Computed values

When SnCd5ZnO8 in Immm, No. 71 is calculated with AM05, the unit-cell volume (Z = 2) is 400.4 Å³.
We ran GGA-PBEsol on WLaN2 in C2/m, No. 12 (remark: doubtful: it relaxed to a cell whose proportions differ from the given one's by over 8%) and found that its conventional cell volume is 112.1 Å³ and its number of formula units Z is 2.
We ran rev-vdW-DF2 on MgAs4S8 in P-1, No. 2 and found that its unit cell volume is 293.7 Å³ and its number of atoms in the cell is 13.
When InCd3RbO5 in P2/m, No. 10 is calculated with r2SCAN meta-GGA, the unit cell volume is 281.8 Å³ and the number of formula units Z is 2.